With r²SCAN with spin–orbit coupling, we obtain for mobile holes (h⁺) in cubic tribarium tungstate (Ba<sub>3</sub>WO<sub>6</sub>) [Fm-3m] a thermopower at room temperature for a doping level of 1e+18 cm⁻³ of 842 μV K⁻¹, a thermopower at room temperature for a doping level of 1e+19 cm⁻³ of 643 μV K⁻¹, a thermopower at room temperature for a doping level of 1e+20 cm⁻³ of 445 μV K⁻¹ and a thermopower at room temperature for a doping level of 1e+21 cm⁻³ of 246 μV K⁻¹.